formula  symmetry  system  functional  reflectance contrast between polarisations at 633 nm [points]  average 400–700 nm optical absorption per particle volume for a small spherical nanoparticle in water [μm² per μm³]  average 700–1350 nm optical absorption per particle volume for a small spherical nanoparticle in water [μm² per μm³]  average interband ε_2 from 800 to 2500 nm
Ag2Cu2Ga6O9  P21/m, no. 11  wavelength: 633, thickness: 10  r2SCAN  22  28.7  27.8  8.2